DFT results

| Compound | Space group | Method | ε′(633 nm) | ε<sub>2</sub> at 633 nm |
|---|---|---|---|---|
| Ba1 Pt4 Zn9 | I4/mcm | DFT-r2SCAN | -13 | 14 |
| HfPd5Al | P4/mmm | DFT-r2SCAN | 23 | 29 |